First-principles data

ordered Sr0.25Ca0.75Te (Cmmm), point defect V_Te, site 4i at 0 0.25 0 / HSE (remark: further charges may be stable) / (2+/+) charge transition level above the VBM: 1.19 eV / (2+/+) charge transition level below the CBM: 1.12 eV / (+/0) charge transition level above the VBM: 1.96 eV / (+/0) charge transition level below the CBM: 0.35 eV